Al7As4Sb3 (R3m) was studied in GAM, where its volume per atom equals 27 Å^3/atom. The (10-11) surface of Sc2Fe3Al (P63/mmc) (ending in Al over ScFe) was studied in r2SCAN meta-GGA, where its work function equals 3.5 eV. TiSi (Cmcm) was studied in r2SCAN meta-GGA, where its per-axis rms displacement of Ti atoms from equilibrium at 0 K equals 0.040 Å and its per-axis rms displacement of Si atoms from equilibrium at 0 K equals 0.045 Å. Within HSEsol, Na5AgGe2Se7 (C2/c) is found to have a volume per atom of 25 Å^3/atom. Within r2SCAN meta-GGA, VCr2Rh5 (I4/mmm) is found to have a saturation magnetization of 0.35 T and a spin polarization of the density of states at the Fermi level of -6 %. Within r2SCAN + SOC, Cs2CrS3 (Cmce) is found to have a Cr orbital moment for magnetization along the b axis of -0.028 μB and a Cr orbital moment for magnetization along the a axis of -0.022 μB. TaV2Si6(001) (C222) (d_slab = 12.8 Å) was studied in r2SCAN+SOC, where its work function equals 4.3 eV. Na on a Ge(110) substrate was studied in r2SCAN meta-GGA, where its interface energy equals 0.05 J m⁻². InGeTe3 (P-31m) was studied in ensemble Monte Carlo (on r2SCAN's valleys corrected by HSE06), where its electron drift velocity at 100 kV/cm equals 0.37 10⁷ cm/s. NbNF2 (Pmc21) was studied in r2SCAN meta-GGA, where its mass density equals 3.76 g/cm^3 and its atomization energy per atom equals 5.63 eV atom⁻¹. Holes in CaPb2UO6 (P21/c) was studied in r2SCAN + SOC, where its thermoelectric power (TEP) at room temperature with doping of 1e+18 per cubic centimetre equals 587 uV/K, its thermoelectric power (TEP) at room temperature with doping of 1e+19 per cubic centimetre equals 390 uV/K, its thermoelectric power (TEP) at room temperature with doping of 1e+20 per cubic centimetre equals 205 uV/K and its thermoelectric power (TEP) at room temperature with doping of 1e+21 per cubic centimetre equals 76 uV/K. Within r2SCAN shifted to the HSE06 gap, Al2GeO4F2 (Pnma) is found to have an energy at which direct absorption first reaches 1 per micrometre of 6.96 eV, a theoretical absorption onset relative to the band gap of 0.49 eV, an energy at which direct absorption first reaches 10 per micrometre of 7.65 eV, a direct optical absorption coefficient α at λ = 589 nm of 0.00 per μm and a theoretical maximum power conversion efficiency of a 0.5 μm thick solar cell from direct absorption of 0.0 %. Experiment gives EuAl4 (I4/mmm) a density of 3.997 g/cm³ (X-ray density). EuAl4 (I4/mmm) was studied in r2SCAN meta-GGA, where its mass density equals 4.11 g/cm^3. Within r2SCAN meta-GGA, Sc5Pd2Au (I4/mcm) is found to have a ρλ figure of merit along the worst transport axis of 31.1 ×10⁻¹⁶ Ω m² and a spin polarisation of the current of -3 %. Within r2SCAN meta-GGA, beta-zirconium is found to have an average Bader volume per Zr atom of 22.9 Å³. Electrons as charge carriers in ordered Ga0.5Al0.5Sb (R3m) was studied in r2SCAN + SOC (remark: The undoped crystal's own electrons and holes change the coefficient by 10 μV/K or more up to 10¹⁸ per cm³ at 900 K, and the second set's often at heavier doping and lower temperature too. Those values hang on the gap, and on giving electrons and holes the same relaxation time. r2SCAN usually makes a gap too narrow. HSE06 gives these bands a gap of 0.81 eV), where its maximum power factor divided by relaxation time at room temperature equals 7.8 ×10¹⁰ W/(m K² s), its maximum power factor divided by relaxation time at 600 K equals 29 ×10¹⁰ W/(m K² s) and its maximum power factor divided by relaxation time at 900 K equals 61 ×10¹⁰ W/(m K² s). Within r2SCAN meta-GGA, strontium aluminum tantalate (P4/mmm) is found to have a main component V_zz of the EFG tensor at Sr of 1.81 ×10²¹ V/m², a η of the EFG at Sr of 0.00, a magnitude of the Sr quadrupole coupling constant of 13.3 MHz, a highest nuclear quadrupole resonance frequency of strontium of 2.22 MHz, a main component V_zz of the EFG tensor at Al of 0.50 ×10²¹ V/m² and a η of the EFG at Al of 0.00. LuCu4Al (Cmmm) was studied in r2SCAN meta-GGA, where its ε_1 at 633 nm equals -12 and its imaginary part of the dielectric function at 633 nm equals 7.0. Zr2TiSnS6Se2 (Cm) was studied in r2SCAN+D3(BJ), where its E_f equals -1.4 eV atom⁻¹. PtTe2 monolayer supported on Al(111) was studied in r2SCAN+rVV10, where its rigid work of separation equals 0.758 J m⁻², its vertical separation d_z at the interface equals 2.69 Å, its work function Φ of the contact equals 4.09 eV and its ΔE_vac on adding the sheet equals 0.410 eV. Within DFT (PBEsol), MgZn4SSe4 (R3m) (remark: without LO-TO splitting) is found to have a highest phonon wavenumber at q = 0 (without LO–TO splitting) of 334 1/cm. Sr4Y2Cu4Fe2O15 (Fmmm) was studied in r2SCAN+U, where its ratio of bulk modulus to shear modulus equals 2.08, its longitudinal speed of sound equals 6.33 km/s, its shear sound velocity equals 3.43 km/s, its Debye sound velocity v_D equals 3.83 km/s, its T_D equals 496 K and its minimum lattice thermal conductivity equals 1.4 W/m-K. Within HSE06 + SOC, hole-type charge carriers in Sr2P2Se6 (P21/c) is found to have a maximum power factor divided by relaxation time at room temperature of 9.5 ×10¹⁰ W/(m K² s), a maximum power factor divided by relaxation time at 600 K of 15 ×10¹⁰ W/(m K² s) and a maximum power factor divided by relaxation time at 900 K of 16 ×10¹⁰ W/(m K² s). Within DFT (PBEsol), CaIrRuGe2 (I-4m2) is found to have a mean density of states in a window of roughly ±0.2 eV centred on E_F of 0.497 states/eV per atom.